* Al3Si [Pmma]: r²SCAN unit cell volume 547.2 Å³, number of formula units Z 8
* hexagonal lithium strontium phosphate [P63]: r²SCAN+rVV10 cell volume 178.9 Å³, number of formula units Z 2
* LiPd2Cu [Fm-3m]: PET-OMAD-S (machine-learned potential) cell volume V (16 atoms) 205.9 Å³, volume per atom 12.87 Å³
* Zr6Si [Fmmm]: r²SCAN conventional cell volume (Z = 24) 3667 Å³
* CsPbInBr4 [I4mm]: r²SCAN+rVV10 unit cell volume (14 atoms) 584.4 Å³
* stannite Cu2HgSnSe4: r²SCAN+rVV10 unit cell volume (Z = 2) 388.6 Å³
* lanthanum chromite [Pnma]: PBE+U conventional cell volume (Z = 4) 245.4 Å³, volume per atom 12.27 Å³
* LuHfN2 [R-3m]: r²SCAN cell volume (hexagonal axes, 12 atoms) 147.4 Å³